First-principles data

Calculations on SrZn2O3 (Immm) with r2SCAN+SOC yield an energy separation of the spin-split valence bands of 0.00 meV, a valence-band spin-splitting coefficient α of 0.00 eV Å, a conduction-band spin splitting Δc of 0.00 meV and a linear spin-splitting coefficient of the conduction band of 0.00 eV Å.

Measurements on ZnS (phase not stated) find a defect level above the valence band of 550 meV (for P, acceptor). With r2SCAN with HSE06 band edges, we obtain for P on S's site in 6H-ZnS (P63mc) (site 2b at 1/3 2/3 0.29) a trap level Et − Ev (0/-1) of 1.00 eV and a trap depth Ec − Et (0/-1) of 2.40 eV.

Calculations on Y6Si2TeS3 (C2/m) with DFT-r2SCAN yield a plasma frequency ωp of 3.49 eV, a vF,rms of 6.45 ×10⁵ m/s, a resistivity–mean free path product (ρλ) of 26.8 ×10⁻¹⁶ Ω m², a smallest intraband plasma frequency of 2.79 eV, a largest principal plasma frequency of 3.87 eV and an electrical resistivity times electron mean free path (ρ·λ) for transport along the best axis of 21.0 ×10⁻¹⁶ Ω m².

With DFT-r2SCAN, we obtain for CdHgZnTe3 (Cm) a lowest zone-center optical phonon frequency (negative if imaginary) of 27.03 cm^-1, an average lattice thermal conductivity at 300 K of 1.698 W/(m K) and an average lattice thermal conductivity of the isotopically pure crystal at 300 K of 1.707 W/(m K).

With DD-PBE0, we obtain for Mg2SeS (P3m1) (2/2 superlattice) a computed band gap Eg of 4.34 eV.

Calculations on InZn3Au4Y2 (P-4m2) with DFT-r2SCAN yield an E_f of -0.56 eV per atom.

Calculations on Lu2RhNi (P4/mmm) with DFT-r2SCAN yield an elastic stiffness coefficient c33 of 178.5 GPa, an elastic stiffness coefficient c44 of 50.20 GPa, a Poisson's ratio (Voigt–Reuss–Hill average) of 0.317, a longitudinal wave speed cL in a polycrystal of 3.926 km/s, an aggregate shear-wave velocity VS of 2.031 km/s and a Debye temperature from elastic constants of 257.9 K.

Calculations on InHf2N (P63/mmc) with DFT-r2SCAN yield a spin polarization of the current (negative for minority spin) of 0.00 %, a ħω_p (minimum over directions) of 3.75 eV, a largest plasma energy ħω_p along any direction of 4.21 eV, a bulk resistivity times mean free path, ρ0λ of 17.4 10⁻¹⁶ Ω m², a minimum ρλ over the transport axes of 17.2 10⁻¹⁶ Ω m² and a ρ × λ (worst-case axis) of 17.6 10⁻¹⁶ Ω m².